| Crystal | Symmetry | Functional | Remark | Result |
|---|---|---|---|---|
| Sb2GeTe4 | I-4m2 | DFT-r2SCAN | - | volume of the unit cell 445.2 Å³; number of formula units Z 2 |
| Ga2CuAgSeSTe2 | P1 | DFT (LDA) | - | cell volume 192.8 Å³; number of formula units Z 1; volume per atom 24.10 Å³ |
| ZrPbO4 | P2/c | DFT-PBEsol | - | conventional cell volume 157.1 Å³; number of atoms in the cell 12; volume per atom 13.09 Å³ |
| InYK2O4 | P2/m | DFT-r2SCAN | - | unit cell volume (Z = 1) 122.1 Å³ |
| CdCl2-type iron(II) chloride | - | B3LYP | - | cell volume (hexagonal axes, 9 atoms) 300.3 Å³ |
| PbCu2Te3 | Imm2 | DFT (LDA) | - | unit cell volume 340.1 Å³; number of formula units Z 2 |
| MgNa2C2O6 | R-3m | DFT-PBEsol | - | unit cell volume (hexagonal axes, Z = 3) 351.0 Å³ |
| ordered Si0.5Sn0.5 | P3m1 | DFT (LDA) | - | cell volume V (8 atoms) 213.0 Å³; volume per atom 26.63 Å³ |
| trimanganese silicide | R-3m | DFT-PBEsol | - | unit cell volume (hexagonal axes) 132.8 Å³; number of formula units Z 3; volume per atom 11.07 Å³ |
| Cd2Hg2TeSSe2 | Pm | PET-OMAD-S (machine-learned potential) | - | volume of the unit cell 232.0 Å³; number of formula units Z 1 |
| FeBiB2O6 | R-3 | DFT-r2SCAN | not the ground state | volume of the conventional unit cell (hexagonal axes) 324.9 Å³; number of atoms in the cell 30 |
| GaAlAu10Sr2 | P-4m2 | DFT-PBEsol | - | unit-cell volume 268.5 Å³; number of formula units Z 1 |